AcV$_3$(BO$_3$)$_4$ (R3) by HSE06 → calculated band gap E$_g$ 3.01 eV
Ti$_6$Sn$_2$N (P-3m1) by r²SCAN → N 2p electron count per atom (filled states) 4.1, band center ε_2p − E$_F$ of occupied N states -5.46 eV
SrCu9Ge4 (I4/mcm) by r²SCAN (remark: metallic, and in good metals electrons carry most of the heat) → electron thermal conductivity k$_e$ at 300 K (WF law) 39 W m-1 K-1, ratio of bulk to shear moduli (K/G) 2.00, longitudinal sound velocity v$_L$ 5.02 km/s, shear-wave speed c$_s$ 2.75 km/s, Debye-averaged speed of sound 3.07 km/s, Debye temperature (Θ$_D$) 376 K, minimum lattice thermal conductivity κ$_{min}$ 0.99 W m-1 K-1
wurtzite GaN, fluorine substitutional on nitrogen paired with an aluminum substitutional on gallium by r²SCAN → metastable (+/2+) defect level above the top of the valence band 2.17 eV, metastable (0/+) defect level above the top of the valence band 1.78 eV
Ca$_2$AgBiS$_4$ (Fmm2), calcium vacancy, under the most favorable growth conditions for the defect by r²SCAN with HSE06 band edges (remark: further charges may be stable) → defect formation energy at mid-gap 0.18 eV
blue gold (AuIn$_2$) by PBE → heat of formation -0.24 eV/atom [measured: formation enthalpy = -18 kcal/mol (298.15 K)]
Mg$_2$MnVN$_4$ (Pmn2$_1$) by r²SCAN → net spin moment 0.00 μ_B/atom
Zn(C$_2$NF$_3$)$_2$(AsF$_6$)$_2$ (P2$_1$/c) by r²SCAN+rVV10 → electric field gradient V$_{zz}$ at Zn -8.31 ×10²¹ V/m², EFG asymmetry parameter η at the Zn site 0.16, magnitude of e²qQ/h at the Zn site 24.5 MHz, highest zero-field quadrupole resonance frequency of the Zn nuclei 7.32 MHz, electric field gradient V$_{zz}$ at As -4.24 ×10²¹ V/m², EFG asymmetry parameter η at the As site 0.42
Ag2Ga2Te3Se (C2), F on Te's site, site 2a at 0 0.71 0, in the growth that favours it most by r²SCAN+rVV10 with HSE06 band edges → formation energy at the VBM for charge state +1 1.18 eV, formation energy at the VBM for charge state 0 2.26 eV, formation energy at the VBM for charge state -1 2.67 eV
Bi$_2$PdZrO$_6$ (C2) by r²SCAN → shear modulus 38.9 GPa, elastic modulus 104 GPa, Poisson's ratio 0.34, mass per unit volume 8.35 g cm⁻³, bulk modulus 97.8 GPa, A$_U$ 2.7
K$_4$FeSe$_4$ (P4$_2$/nmc) by r²SCAN+rVV10 → electric field gradient V$_{zz}$ at Se 17.6 ×10²¹ V/m², EFG asymmetry parameter η at the Se site 0.41
Ni$_2$Pd$_7$Sb (P4/nmm), (100) facet by r²SCAN → electron work function 4.78 eV
amorphous Al$_{0.7}$La$_{0.3}$O$_{1.5}$ deposited on InGaAs$_2$ by dielectric-dependent PBE0 (remark: a learned potential made the glass; this method failed its lab check) → calculated gate dielectric bandgap 6.485 eV
β-La2WO6 (P212121) by r²SCAN → E$_{hull}$ 7 meV atom⁻¹, crystal binding energy relative to isolated atoms 6.92 eV/atom, mass per unit volume 7.40 g cm⁻³, formation energy E$_f$ calculated with spin–orbit coupling (SOC) -3.261 eV/atom [measured: La2WO6 (phase not stated): formation enthalpy = -2807 kJ/mol]
C$_{10}$H$_{18}$BrNO$_4$S (P2$_1$) by r²SCAN+rVV10 → E$_{hull}$ 155 meV atom⁻¹, crystal binding energy relative to isolated atoms 4.37 eV/atom, mass per unit volume 1.75 g cm⁻³
CsGdMgSe$_3$ (Cmcm) by r²SCAN+rVV10 shifted to the HSE06 gap → lowest photon energy with direct absorption coefficient α$_{dir}$ ≥ 1 μm⁻¹ 3.46 eV, calculated onset–gap separation (E$_{onset}$ − E$_{gap}$) 0.17 eV, lowest photon energy with direct absorption coefficient α$_{dir}$ ≥ 10 μm⁻¹ 3.58 eV, absorption coefficient at 589 nm from direct transitions 0.00 per μm, ideal solar cell efficiency for a 0.5 μm thick absorber with direct absorption only 1.4 %